DFT results

KCrSbO6 (P2/c, No. 13); DFT-r2SCAN; net magnetic moment per f.u. 0.00 μ_B
PtAlCrO6 (P42nm); DFT-r2SCAN; magnetic moment 1.00 μB/formula unit
Fe$_{6}$Ga (R$\bar{3}$m); DFT-r2SCAN; total magnetic moment per formula unit 15.22 μB
Bi$_{16}$Sc$_{15}$InO$_{48}$ (R3); r²SCANh; total magnetic moment 0.00 μB per formula unit